First-principles data

Q: What does PBE give for TiSnS (space group P3m1)?
A: The cell volume V is 63.78 Å³ and the number of formula units Z is 1.

Task: estimate the r2SCAN result for Sr2Ca(BO3)2 (space group C2/m).
Answer: cell volume V 275.9 Å³ and number of atoms in the cell 22

Task: estimate the PBE result for cesium silver iodide (Cs2AgI) (space group R-3m).
Answer: cell volume V (hexagonal axes, 12 atoms) 717.1 Å³

Q: What does HSE06+D3(BJ) give for gold(I,III) chloride (space group Cmce)?
A: The cell volume V is 294.9 Å³, the number of formula units Z is 4 and the volume per atom is 24.57 Å³.

Task: estimate the r2SCAN result for calcium hexafluorosilicate (space group P312).
Answer: cell volume V 101.1 Å³ and number of atoms in the cell 8

Task: estimate the PBEsol result for the Sr-Ga-Al compound SrGaAl (space group P-6m2).
Answer: cell volume V (3 atoms) 78.75 Å³ and volume per atom 26.25 Å³

Task: estimate the LDA result for hafnium vanadium nitride (HfVN2) (space group P-6m2).
Answer: cell volume V 38.70 Å³ and number of atoms in the cell 4

Task: estimate the LDA result for diamond-cubic germanium.
Answer: cell volume V 174.7 Å³ and number of atoms in the cell 8

Task: estimate the PBE result for Ca2Be4Ge3B6 (space group P4/mmm).
Answer: cell volume V 191.4 Å³ and number of atoms in the cell 15

Task: estimate the r2SCAN+rVV10 result for C22H8F8 (space group P-1).
Answer: cell volume V (38 atoms) 386.1 Å³ and volume per atom 10.16 Å³

Task: estimate the r2SCAN result for the Y-Ni compound Y7Ni3 (space group P6_3mc).
Answer: cell volume V 507.0 Å³ and number of atoms in the cell 20

Q: What does SCAN+rVV10 give for C4H6Se (space group C2/c)?
A: The cell volume V is 1399 Å³ and the number of formula units Z is 12.

Q: What does SevenNet-l3i5 (machine-learned potential) give for gallium bismuth aluminum oxide (GaBi3Al4O12) (space group R3)?
A: The cell volume V (hexagonal axes) is 654.8 Å³ and the number of atoms in the cell is 60.

Q: What does r2SCAN give for magnesium cadmium telluride (MgCd3Te4) (space group Amm2)?
A: The cell volume V is 557.9 Å³, the number of formula units Z is 2 and the volume per atom is 34.87 Å³.

Q: What does PBEsol give for palladium arsenide (PdAs) (space group P6_3/mmc)?
A: The cell volume V (Z = 2) is 68.24 Å³.

Q: What does r2SCAN give for CsCl-type ruthenium monosilicide (space group Pm-3m)?
A: The cell volume V (Z = 1) is 24.81 Å³.

Task: estimate the MACE-MPA-0 (machine-learned potential) result for lead magnesium chloride (PbMg2Cl6) (space group P-31m).
Answer: cell volume V (Z = 1) 235.4 Å³ and volume per atom 26.15 Å³

Task: estimate the HSE06 result for calcium antimonide (Ca2Sb) (space group P4/nmm).
Answer: cell volume V (6 atoms) 189.9 Å³

Q: What does PET-OMat-S+D3(BJ) (machine-learned potential) give for titanium dioxide (space group P4_2/nmc)?
A: The cell volume V is 59.13 Å³ and the number of formula units Z is 2.

Task: estimate the PBE result for Al7N2P3As2 (space group Imm2).
Answer: cell volume V (Z = 2) 503.5 Å³

Q: What does r2SCAN+D3(BJ) give for ZrTiSe2S2 (space group P2/m)?
A: The cell volume V is 133.8 Å³ and the number of atoms in the cell is 6.

Q: What does r2SCAN give for GdPdPb (space group P-62m)?
A: The cell volume V (9 atoms) is 207.8 Å³ and the volume per atom is 23.09 Å³.

Q: What does PBEsol give for CuGa3As2Se2 (space group P-4m2)?
A: The cell volume V (8 atoms) is 177.4 Å³.

Task: estimate the r2SCAN+U result for MgBeTi2V2O8 (space group P2_1).
Answer: cell volume V 290.6 Å³, number of formula units Z 2 and volume per atom 10.38 Å³